{"formula": "Pb2SeBr2", "sg": "#166", "xc": "r²SCAN+rVV10", "unit cell volume (hexagonal axes) [Å³]": 489.8, "number of formula units Z": 3}
{"formula": "NaInSe2", "sg": "#122", "xc": "PBEsol", "volume of the unit cell (16 atoms) [Å³]": 479.1}
{"formula": "TiNiAl4", "sg": "Amm2", "xc": "SevenNet-l3i5 (machine-learned potential)", "unit cell volume [Å³]": 177.6, "number of atoms in the cell": 12, "volume per atom [Å³]": 14.80}
{"formula": "KNaSn2Cl6", "sg": "#146", "xc": "PET-MAD-S 1.6 (machine-learned potential)", "unit cell volume (hexagonal axes) [Å³]": 968.8, "number of atoms in the cell": 30}
{"formula": "La23PdO24(O2)12", "sg": "#6", "xc": "r2SCAN", "cell volume [Å³]": 1117, "number of formula units Z": 1}
{"formula": "vacancy-ordered double perovskite Cs2TeCl6", "xc": "r2SCAN", "volume of the unit cell (36 atoms) [Å³]": 1172}
{"formula": "SrPbSO6", "sg": "#149", "xc": "optB86b-vdW", "unit-cell volume [Å³]": 122.1, "number of formula units Z": 1}
{"formula": "YPt2O4", "sg": "I41/a", "xc": "r2SCAN", "conventional cell volume (Z = 4) [Å³]": 336.8, "volume per atom [Å³]": 12.03}